DD-r2SCANH with spin-orbit coupling gives Bi2RbIF6 (space group #44) an excess of the least direct gap over the band gap by DD-r2SCANH of 0.32 eV.

DD-r2SCANH with spin-orbit coupling predicts that Al3NaP2Se2 (space group #115) has an excess of the least direct gap over the band gap by DD-r2SCANH of 0.00 eV.